CaPt2 (P63/mmc, no. 194) by DFT (r2SCAN) → G-modulus 53.0 GPa, Young's modulus E 142 GPa, Poisson's coefficient ν 0.34, mass density 12.7 g cm⁻³, B 145 GPa, universal anisotropy factor AU 0.70
NaY(CO3)F2 (Pnma) by DFT (r2SCAN) → G-modulus 30.0 GPa, Young's modulus E 79.6 GPa, Poisson's coefficient ν 0.33, mass density 3.47 g cm⁻³, B 73.5 GPa, universal anisotropy factor AU 5.7
UNi2P2 (I4/mmm, no. 139) by DFT (r2SCAN) → G-modulus 57.7 GPa, Young's modulus E 151 GPa, Poisson's coefficient ν 0.31, mass density 9.66 g cm⁻³, B 128 GPa, universal anisotropy factor AU 1.5
CaAu8Zn4 (I4/mmm, no. 139) by DFT (r2SCAN) → G-modulus 22.9 GPa, Young's modulus E 64.3 GPa, Poisson's coefficient ν 0.41, mass density 13.7 g cm⁻³, B 112 GPa, universal anisotropy factor AU 1.3
HfPt6Al (P4/mmm, no. 123) by DFT (r2SCAN) → G-modulus 96.8 GPa, Young's modulus E 257 GPa, Poisson's coefficient ν 0.33, mass density 18.5 g cm⁻³, B 247 GPa, universal anisotropy factor AU 0.38
BaPdTe (P63/mmc, no. 194) by r2SCAN+rVV10 → G-modulus 28.3 GPa, Young's modulus E 72.9 GPa, Poisson's coefficient ν 0.29, mass density 7.13 g cm⁻³, B 55.3 GPa, universal anisotropy factor AU 0.21
Li2ZnSnTe4 (I-4, no. 82) by r2SCAN+rVV10 → G-modulus 13 GPa, Young's modulus E 33 GPa
Pt2Cu5Au (I4/mmm, no. 139) by DFT (r2SCAN) → G-modulus 59.8 GPa, Young's modulus E 162 GPa, Poisson's coefficient ν 0.36, mass density 14.1 g cm⁻³, B 187 GPa, universal anisotropy factor AU 1.3
SrV(AsO4)2 (C2/m, no. 12) by r2SCAN+U → G-modulus 45.5 GPa, Young's modulus E 111 GPa, Poisson's coefficient ν 0.21, mass density 4.25 g cm⁻³, B 56.7 GPa, universal anisotropy factor AU 0.89
AgCuCdSiS4 (Pc, no. 7) by DFT (r2SCAN) → G-modulus 23 GPa, Young's modulus E 62 GPa
YAu3Zn2 (P63/mmc) by DFT (r2SCAN) → G-modulus 30.6 GPa, Young's modulus E 84.1 GPa, Poisson's coefficient ν 0.37, mass density 12.1 g cm⁻³, B 109 GPa, universal anisotropy factor AU 0.23
Ba3Sc2WO9 (P-3m1, no. 164) by DFT (r2SCAN) → G-modulus 89.9 GPa, Young's modulus E 223 GPa, Poisson's coefficient ν 0.24, mass density 6.56 g cm⁻³, B 143 GPa, universal anisotropy factor AU 0.01
Sc5As2S (Pnma, no. 62) by DFT (r2SCAN) → G-modulus 52.7 GPa, Young's modulus E 134 GPa, Poisson's coefficient ν 0.27, mass density 4.46 g cm⁻³, B 94.4 GPa, universal anisotropy factor AU 0.35
HfZr5P6 (C2/m, no. 12) by DFT (r2SCAN) → G-modulus 84.3 GPa, Young's modulus E 211 GPa, Poisson's coefficient ν 0.25, mass density 6.17 g cm⁻³, B 143 GPa, universal anisotropy factor AU 1.3
Sr2Ag7Sn (P-4m2, no. 115) by DFT (r2SCAN) → G-modulus 10.4 GPa, Young's modulus E 29.4 GPa, Poisson's coefficient ν 0.41, mass density 7.34 g cm⁻³, B 53.9 GPa, universal anisotropy factor AU 1.2
Ag3SiP7 (P21/m, no. 11) by DFT (r2SCAN) → G-modulus 39.9 GPa, Young's modulus E 103 GPa, Poisson's coefficient ν 0.29, mass density 4.58 g cm⁻³, B 79.8 GPa, universal anisotropy factor AU 1.2
KNaTiO3 (C2/c) by DFT (r2SCAN) → G-modulus 30 GPa, Young's modulus E 79 GPa
TaPtCu4 (F-43m, no. 216) by DFT (r2SCAN) → G-modulus 98.9 GPa, Young's modulus E 258 GPa, Poisson's coefficient ν 0.30, mass density 13.7 g cm⁻³, B 220 GPa, universal anisotropy factor AU 0.00
RbBaTaS4 (Pnma, no. 62) by r2SCAN+rVV10 → G-modulus 11.6 GPa, Young's modulus E 30.8 GPa, Poisson's coefficient ν 0.33, mass density 4.33 g cm⁻³, B 29.6 GPa, universal anisotropy factor AU 3.5
NbPd6Au (P4/mmm, no. 123) by DFT (r2SCAN) → G-modulus 68.8 GPa, Young's modulus E 184 GPa, Poisson's coefficient ν 0.34, mass density 12.5 g cm⁻³, B 189 GPa, universal anisotropy factor AU 0.75
AsS2 (P-1, no. 2) by r2SCAN+rVV10 → G-modulus 11.2 GPa, Young's modulus E 27.1 GPa, Poisson's coefficient ν 0.21, mass density 3.18 g cm⁻³, B 13.4 GPa, universal anisotropy factor AU 6.9
CuAuAl2Te4 (I-42m) by r2SCAN+rVV10 → G-modulus 22 GPa, Young's modulus E 59 GPa
MnO (manganese(II) oxide) (Pm-3n, no. 223) by r2SCAN+U → G-modulus 17 GPa, Young's modulus E 49 GPa [expt.: MnO (cubic, Fm-3m): Young's modulus = 173 GPa (293 K, polycrystal average from single-crystal data); MnO (manganosite, Fm-3m): shear modulus = 68.1 GPa (298 K)]
Ag2MgTeSe4 (Imma, no. 74) by DFT (r2SCAN) → G-modulus 24.7 GPa, Young's modulus E 65.7 GPa, Poisson's coefficient ν 0.33, mass density 6.33 g cm⁻³, B 65.1 GPa, universal anisotropy factor AU 0.25
MnInAlF6 (P312, no. 149) by r2SCAN+U → G-modulus 11.8 GPa, Young's modulus E 32.4 GPa, Poisson's coefficient ν 0.37, mass density 3.58 g cm⁻³, B 35.8 GPa, universal anisotropy factor AU 1.3
GdPd2O4 (I41/a) by DFT (r2SCAN) → G-modulus 60.9 GPa, Young's modulus E 163 GPa, Poisson's coefficient ν 0.34, mass density 8.53 g cm⁻³, B 169 GPa, universal anisotropy factor AU 1.0
La2Ni3InSi4 (P-4m2, no. 115) by DFT (r2SCAN) → G-modulus 63.5 GPa, Young's modulus E 162 GPa, Poisson's coefficient ν 0.27, mass density 6.51 g cm⁻³, B 118 GPa, universal anisotropy factor AU 0.13
WO(PO4) (C2/c, no. 15) by r2SCAN+U → G-modulus 59.9 GPa, Young's modulus E 144 GPa, Poisson's coefficient ν 0.20, mass density 5.67 g cm⁻³, B 47.5 GPa, universal anisotropy factor AU 5.4
Ag3Ga (P-6m2, no. 187) by DFT (r2SCAN) → G-modulus 31 GPa, Young's modulus E 85 GPa
CaCrF5 (C2/c, no. 15) by r2SCAN+U → G-modulus 35.6 GPa, Young's modulus E 93.1 GPa, Poisson's coefficient ν 0.31, mass density 3.14 g cm⁻³, B 80.7 GPa, universal anisotropy factor AU 4.8
Y3Ga5O12 (Ia-3d) by DFT (r2SCAN) → G-modulus 90 GPa, Young's modulus E 230 GPa [expt.: shear modulus = 92 GPa (garnet, single crystal, average from measured elastic constants, Brillouin scattering), Young's modulus = 235 GPa (garnet, single crystal, average from measured elastic constants, Brillouin scattering)]
Ca3SnTe4 (P4/mmm, no. 123) by r2SCAN+rVV10 → G-modulus 26.8 GPa, Young's modulus E 66.6 GPa, Poisson's coefficient ν 0.24, mass density 4.85 g cm⁻³, B 42.9 GPa, universal anisotropy factor AU 1.1